First-principles data

Calculations on Zn3InAlS6 (R3, #146) with DFT (r2SCAN) yield an average ε_∞ of 5.213, a static refractive index n(0) averaged over directions of 2.283 and a Δn (n_e − n_o) of 0.023.
Calculations on HfThBr8 (I-4m2) with EV93 yield an average ε_∞ of 4.578, a static refractive index n(0) averaged over directions of 2.139 and a Δn (n_e − n_o) of -0.157.
Calculations on ordered In0.5Sc0.5BN2 (I-42m, #121) with DFT (LDA) yield an average ε_∞ of 7.740, a static refractive index n(0) averaged over directions of 2.782 and a Δn (n_e − n_o) of 0.410.
With r²SCAN+D3(BJ)-ATM, we obtain for KZrSbO5 (C2/c, #15) an average ε_∞ of 3.544 and a static refractive index n(0) averaged over directions of 1.883.
With DFT (r2SCAN), we obtain for Ba2SiGeO6 (P21) an average ε_∞ of 2.955 and a static refractive index n(0) averaged over directions of 1.719.
With DFT-PBEsol, we obtain for ScIn3O6 (Pmn21) an average ε_∞ of 5.742 and a static refractive index n(0) averaged over directions of 2.396.
With DFT-PBEsol, we obtain for CsRbTlInTe2 (Pm, #6) (remark: doubtful) an average ε_∞ of 7.463 and a static refractive index n(0) averaged over directions of 2.732.
With DFT-PBEsol, we obtain for ScGaCu2O4 (P-6m2) (2 + 2 superlattice) an average ε_∞ of 6.050, a direction-averaged lattice contribution to the thermal conductivity at room temperature of 10.60 W m-1 K-1, a phonon thermal conductivity perpendicular to the c-axis at room temperature of 9.180 W m-1 K-1, a lattice thermal conductivity parallel to c (300 K) of 13.45 W m-1 K-1, a lattice thermal conductivity (κ_xx + κ_yy + κ_zz)/3 at room temperature with one isotope per element of 10.69 W m-1 K-1 and a static refractive index n(0) averaged over directions of 2.460.
Calculations on KNaS2O5 (P2_1/m, #11) with DFT-PBEsol yield an average ε_∞ of 2.342 and a static refractive index n(0) averaged over directions of 1.530.
With r²SCAN+D4, we obtain for KLi2AsS4 (I-42m, #121) an average ε_∞ of 4.062, a static refractive index n(0) averaged over directions of 2.015 and a Δn (n_e − n_o) of -0.001.
With DFT (r2SCAN), we obtain for Mg4SiGe3N8 (P1) an average ε_∞ of 4.488 and a static refractive index n(0) averaged over directions of 2.119.
Calculations on K2NaTa3O9 (P-3m1, #164) with r²SCAN+D3(BJ)-ATM yield an average ε_∞ of 4.819, a static refractive index n(0) averaged over directions of 2.195 and a Δn (n_e − n_o) of -0.003.